Simulation summary

At the r2SCAN level, Li1 Pu4 Tl5 in P4/mmm shows a sizes of spin moments (with spin-orbit coupling, Pu) of 5.30 μB.
According to HSE06+BSE, dolomite-type BaB₂SnO₆ ((0001) biaxial strain, ε_∥ = -1.5%, ε_⊥ = 0) has a binding energy of the lowest direct exciton of 0.960 eV and a refractive index at 589 nm with excitons of 1.848.
According to r2SCAN+rVV10, Cr1 P4 Zn3 in Pca2₁ has a volume of 17 Å³/atom.
At the PBEsol level, Be1 Te2 Zn1 in R3m shows a lowest optical phonon at the zone centre (negative if imaginary) of 52.56 cm⁻¹, a mean lattice thermal conductivity at 300 K of 21.65 W/(m K), a lattice thermal conductivity across the c axis at 300 K of 23.09 W/(m K), a lattice thermal conductivity along the c axis at 300 K of 18.78 W/(m K) and a mean lattice thermal conductivity at 300 K with a single isotope of each element of 23.68 W/(m K).
According to PBEsol, Ga1 Ti3 in Pm-3n has a lowest optical phonon at the zone centre (negative if imaginary) of 140.9 cm⁻¹.
At the r2SCAN level, Co1 Cu1 La2 Zn1 in P2₁/m shows an electrons per atom (filled shells, Cu 3d) of 9.7, a band centre from the Fermi level (filled shells, Cu 3d) of -3.11 eV, an electrons per atom (filled shells, Zn 3d) of 10 and a band centre from the Fermi level (filled shells, Zn 3d) of -7.27 eV.
According to HSE06, Ag1 O6 Pm3 in P-1 (remark: 4f levels left out) has a calculated band gap of 2.5 eV.
At the r2SCAN level, Ag1 S2 Sc1 in R3m shows a mean Bader basin volume (Ag) of 21.9 Å³, a mean Bader basin volume (Sc) of 10.0 Å³ and a mean Bader basin volume (S) of 25.8 Å³.
At the PBEsol level, a (100) slab of B2 Ta3 in P4/mbm shows a surface energy of 3.7 J/m2.
According to r2SCAN, Ca1 Pd6 Sc5 in Cmmm has a nearest neighbours (Sc–Pd) of 2.77 Å and a nearest neighbours (Ca–Pd) of 2.96 Å.
At the r2SCAN level, Be1 Ge2 La1 in Cmcm shows a reflectance (450 nm) of 53 %, a reflectance (550 nm) of 53 %, a reflectance (633 nm) of 54 % and a reflectance (650 nm) of 54 %.
According to r2SCAN, Al4 Cu1 Rh1 Sr2 in Amm2 has a permittivity at 633 nm (ε1) of -5.5 and a permittivity at 633 nm (ε2) of 9.5.
At the r2SCAN+rVV10 level, Ca1 Cd1 I4 in C2/m shows a formation energy of -1.3 eV/atom.
According to r2SCAN+rVV10 with HSE06 band edges, a Pt self-interstitial in F2 O1 Pt1 in Pca2₁ (remark: further charges may be stable) has an emission width at 300 K (electron capture at charge +3) of 0.38 eV.
At the MACE-MPA-0 (machine-learned potential) level, Co2 Mo2 Ta1 Ti2 W1 in Pmm2 (1:1 superlattice) shows a formation energy of 0.0 eV/atom.
At the PBEsol+SOC level, Bi1 S1 Sc1 in P4/nmm shows a calculated band gap of 0.0 eV.
According to r2SCAN+U+rVV10, Cu1 F12 Pt2 in P-1 has a field gradient Vzz (Cu) of 24.3 ×10²¹ V/m², a field gradient's asymmetry (Cu) of 0.60, a quadrupole coupling size (Cu) of 129 MHz and a highest NQR line (Cu) of 68.3 MHz.
According to r2SCAN, As3 Ge1 Zn2 in Cc has a resistivity times mean free path along worst axis of 35.1 ×10⁻¹⁶ Ω m².
At the Boltzmann equation in the hybrid HSE06 level, Ag1 In3 Sb2 Te2 in P-4m2 (remark: k-mesh untested) shows a ratio of the best direction's lattice thermal conductivity to the worst's at 300 K by the Boltzmann equation in HSE06 of 1.63, a lattice thermal conductivity in its worst direction at 300 K by the Boltzmann equation in HSE06 of 2.37 W/(m K) and a mean lattice thermal conductivity in HSE06 at 300 K of 3.37 W/(m K).
According to r2SCAN, Al3 Au1 Ca2 in P6₃/mmc has a unscreened plasma energy of free electrons of 2.88 eV, a least unscreened plasma energy over polarisations of 2.69 eV, a lowest plasmon of 12.76 eV, a plasmonic quality −ε1/ε2 at 633 nm of 0.10, a sunlight absorbed by an opaque piece of 39 % and a daylight through a 10 nm film of 22 %.
At the r2SCAN+U level, F6 Sc1 V1 in Fm-3m shows an energy above hull of 6 meV/atom and a density of 2.83 g/cm³.
According to r2SCAN+rVV10, C2 Cl10 K1 La5 in P2₁/c has a hole mass (at 2° from a) of 16 m_e, a hole mass (along b) of 35 m_e and a hole mass (at 2° from the normal to the ab plane) of 42 m_e.
According to PET-MAD-S 1.6 (machine-learned potential), Ag2 Cu2 Te4 Ti1 in I-42m ((001) biaxial strain, ε_∥ = +1.5%, ε_⊥ = 0) has a lowest optical phonon at the zone centre (negative if imaginary) of 45.26 cm⁻¹.
At the HSE06 level, a C–Ga defect pair (C(Si)–Ga(Si)) in α-quartz SiO₂ (remark: the host may rearrange around C_Si–Ga_Si(+1)) shows a net spin moment (charge +1) of 2 μB.
At the rVV10 level, Al1 Cl7 Se1 in P1 (at a pressure of 2 GPa) shows a calculated band gap of 2.6 eV.
At the r2SCAN+U level, Ca2MnO4 in Pbam shows a hole mass (along b) of 1.6 m_e, a hole mass (along c) of 4.1 m_e and a hole mass (along a) of 5.1 m_e.
At the r2SCAN level, O4 Tl3 V1 in Imm2 (+1.5% strain along the [100] axis, no transverse cell relaxation) shows a mean distance to the nearest neighbour of 2.015 Å, a shortest distance from V to its first shell of neighbours of 1.706 Å and a longest distance from V to its first shell of neighbours of 1.734 Å.
According to r2SCAN, Mg2 Nb1 Pd8 in C2/m has a plasma frequency of 3.05 eV, a rms Fermi velocity of 3.09 ×10⁵ m/s, a resistivity times mean free path of 19.3 ×10⁻¹⁶ Ω m², a lowest plasma frequency of 2.53 eV, a highest plasma frequency of 3.52 eV and a resistivity times mean free path along best axis of 15.3 ×10⁻¹⁶ Ω m².
At the r2SCAN+U level, Al2 As1 Mn1 O8 in Cmmm (calculated at 300 K) shows a lattice thermal conductivity within one 100 nm grain (a) of 15 W/(m K), a lattice thermal conductivity within one 100 nm grain (b) of 12 W/(m K) and a lattice thermal conductivity within one 100 nm grain (c) of 25 W/(m K).
According to r2SCAN+rVV10, Ta1 Te4 Zr1 in P-3m1 has a colour CIELAB (L*) of 63, a colour CIELAB (a*) of 11, a colour CIELAB (b*) of 8 and a colour CIELAB (C*) of 14.
At the PBEsol level, In2 Se4 Zn1 in P-42m ((001) biaxial strain, ε_∥ = +2%, ε_⊥ = 0) (remark: without LO-TO splitting) shows a highest zone-center phonon frequency of 202 cm-1.
At the a thermal average over PBEsol's bands (fitted to HSE06's, with spin-orbit coupling) level, Ag1 Al1 Cd2 Se4 in I-42m shows a holes' conductivity mass on HSE06's bands of 0.914 mₑ.